DFT results

According to BEEF-vdW, rutile-type IrO2 has a formation energy per atom of -0.77 eV atom⁻¹. In experiments on IrO2 (P42/mnm), the formation enthalpy is -0.836 eV/atom (tetragonal).

According to r2SCAN+U, SrVF4 [C2/c] has a formation energy per atom of -3.57 eV atom⁻¹.

At the r²SCAN level, CdGePAs [P1] shows a formation energy per atom of -0.15 eV atom⁻¹.

At the MS0 level, MgLaNi2P2 [P-3m1] shows a formation energy per atom of -0.84 eV atom⁻¹.

According to r2SCAN+rVV10, a random alloy of HfS1.259Se0.741 [P-3m1] has a formation energy per atom of -1.71 eV atom⁻¹.

At the r²SCAN level, EuLu2O4 [Pnma] shows a formation energy per atom of -3.62 eV atom⁻¹.

At the r²SCAN level, NiIrSi [#62] shows a formation energy per atom of -0.54 eV atom⁻¹.

According to r2SCAN+rVV10, CsCuHfTeS2 [#63] has a formation energy per atom of -1.27 eV atom⁻¹.